DFT results

DFT-r2SCAN gives GaOSc3 (Pm-3m, no. 221) an energy released on reaction with solid magnesium of 0.00 eV per Mg atom and a weight gain in the first step of magnesium uptake of 0.0 %.